- wurtzite HgSe (P63mc, No. 186): optB88-vdW volume of the conventional unit cell 124.9 Å³, number of formula units Z 2
- Cs3RbF4 (Pm-3m): PET-OMAD-S (machine-learned potential) volume of the conventional unit cell 203.0 Å³, number of formula units Z 1
- intermetallic Ti2TaNi (P4/mmm, No. 123): PBEsol volume of the conventional unit cell 60.47 Å³, number of atoms in the cell 4
- L12 TiPd3: MACE-MPA-0 (machine-learned potential) volume of the conventional unit cell (Z = 1) 60.50 Å³, volume per atom 15.13 Å³
- GdScO3 (Pnma): r2SCAN+rVV10 volume of the conventional unit cell 248.2 Å³, number of atoms in the cell 20
- Li12Mn4SO11 (Amm2, No. 38): PBEsol (remark: not the ground state) volume of the conventional unit cell 586.1 Å³, number of formula units Z 2
- lithium gallium germanide (LiGaGe6) (P61, No. 169): r2SCAN+rVV10 volume of the conventional unit cell 1052 Å³, number of atoms in the cell 48
- γ-CuBr: PBE volume of the conventional unit cell (Z = 4) 187.5 Å³
- intermetallic Sr5LaZn6 (Cmmm, No. 65): r2SCAN volume of the conventional unit cell 689.0 Å³, number of atoms in the cell 24
- magnesium zinc telluride (Mg3ZnTe4) (P-43m, No. 215): PET-OMat-S+D3(BJ) (machine-learned potential) volume of the conventional unit cell 254.6 Å³, number of formula units Z 1
- barium actinium zinc telluride (BaAc2ZnTe5) (I4/mcm, No. 140): r2SCAN volume of the conventional unit cell 1279 Å³, number of atoms in the cell 36
- FePd2Al3 (P-3m1): PBEsol (remark: not the ground state) volume of the conventional unit cell (6 atoms) 79.73 Å³